Simulation summary

Sr<sub>2</sub>Pd<sub>4</sub>Sn<sub>3</sub> (space group Cmce) / r²SCAN / real part of the dielectric function at 633 nm -8.2 / imaginary part of the dielectric function at 633 nm 11
Ta2CrB6 (space group P6/mmm) / r²SCAN / real part of the dielectric function at 633 nm -7.0 / imaginary part of the dielectric function at 633 nm 21
Hf<sub>6</sub>SnSb<sub>2</sub> (space group P-62m) / r²SCAN / real part of the dielectric function at 633 nm -5.2 / imaginary part of the dielectric function at 633 nm 28
V<sub>4</sub>InC<sub>3</sub> (space group P6<sub>3</sub>/mmc) / r²SCAN / real part of the dielectric function at 633 nm -1.5 / imaginary part of the dielectric function at 633 nm 24
Ti4NbNi5Sn5 (space group R3m) / r²SCAN / real part of the dielectric function at 633 nm 20 / imaginary part of the dielectric function at 633 nm 29
Nb<sub>14</sub>WSb (space group Cmmm) / r²SCAN / real part of the dielectric function at 633 nm -6.0 / imaginary part of the dielectric function at 633 nm 23
Cu<sub>2</sub>IrGa (space group F-43m) / r²SCAN / real part of the dielectric function at 633 nm -6.9 / imaginary part of the dielectric function at 633 nm 17
PtInGa (space group Pnma) / r²SCAN / real part of the dielectric function at 633 nm -13 / imaginary part of the dielectric function at 633 nm 6.5